Simulation summary

[r2SCAN+U] spinel Ga2O4Zn, (3 1 1)-oriented surface (remark: may be polar): surface energy σ = 1.6 J/m2
[r2SCAN] CaLa3O14Rh4 [Pmna, orthorhombic], (1 0 0)-oriented surface: surface energy σ = 1.2 J/m2